compound & space group & functional & formation energy [eV per atom] \\
\hline
F6 K1 Li1 Zr1 & Immm & r2SCAN & -3.67 \\
Ca1 S2 Se2 Sr1 & C2 & HSE06+D3 & -1.59 \\
As1 P4 Y1 & P2$_{1}$/m & r2SCAN & -0.63 \\
Rb3Tl5 & C2/c & r2SCAN+rVV10 & -0.13 \\